Within DFT-r2SCAN, ZrTa2Ru3 (P4/mmm, No. 123) is found to have a compression modulus of 211 GPa.

Within DFT-r2SCAN, Y3MgRu2 (P4/mmm, No. 123) is found to have a compression modulus of 68 GPa.

Ba2IrPtAl4 (Amm2, No. 38) was studied in DFT-r2SCAN, where its compression modulus equals 63 GPa.

Within DFT-r2SCAN, La3IrSn (Pnma, No. 62) is found to have a compression modulus of 50 GPa.

Ca3Zn4P2 (P-62m, No. 189) was studied in DFT-r2SCAN, where its compression modulus equals 60 GPa.

Within DFT-HSE06, Ti2WRh (P4/mmm, No. 123) is found to have a compression modulus of 214 GPa.

Within DFT-r2SCAN, Mg9Ge5 (R-3, No. 148) is found to have a compression modulus of 57 GPa.

Within DFT-r2SCAN, V7Te (Im-3m, No. 229) is found to have a compression modulus of 190 GPa.

Within r²SCAN+rVV10, C7H6AgF3N2O2 (P-1, No. 2) is found to have a compression modulus of 20 GPa.

Within DFT-r2SCAN, Ba2PtSi3 (Fmmm) is found to have a compression modulus of 66 GPa.

Within DFT-r2SCAN, MgZn4Al2 (I4/mmm) is found to have a compression modulus of 78 GPa.

Within DFT-r2SCAN, NaGaH3BP2O10 (C2/c, No. 15) is found to have a compression modulus of 71 GPa.

Ni2Fe3Ti(PO4)6 (R3, No. 146) was studied in r²SCAN+U, where its compression modulus equals 132 GPa.

Within DFT-r2SCAN, FeCo3 (Imma, No. 74) is found to have a compression modulus of 203 GPa.

Within DFT-r2SCAN, Sc3Ni2Al4 (P-6, No. 174) is found to have a compression modulus of 106 GPa.

Within DFT-r2SCAN, Cs8SnSb4 (Fd-3m) is found to have a compression modulus of 10 GPa.